First-principles data

Crystal  Symmetry  Functional  Remark  Total magnetic moment per formula unit [μB]
CaUMoO6  P-1  r2SCAN+U  -  2.00
Co2FeAl  Cmcm  DFT (LDA)  another spin order may be lower  4.96